| formula | functional | G0W0/r2SCAN lowest spin-allowed direct bandgap [eV] | CBM spin splitting (G0W0, r²SCAN starting point) [eV] | G0W0 quasiparticle band gap (r2SCAN starting point) [eV] | VBM spin splitting from G0W0 with an r2SCAN starting point [eV] |
|---|---|---|---|---|---|
| crednerite (CuMnO2) | G0W0 from r²SCAN | 1.77 | 0.00 | 1.57 | 0.00 |